First-principles data

Crystal  Symmetry  Method  Result
BaSrHfS4  Cmmm  DFT-HSE06  cell volume (Z = 4) 747.6 Å³
Sn6TeSe3  #38  r2SCAN+rVV10  unit cell volume 570.3 Å³; number of formula units Z 2
Al2SeS  #160  PBEsol+D3(BJ)  conventional cell volume (hexagonal axes) 263.2 Å³; number of formula units Z 3
C13H8BrI2NO  P-1  r2SCAN+rVV10  volume of the conventional unit cell (Z = 2) 685.9 Å³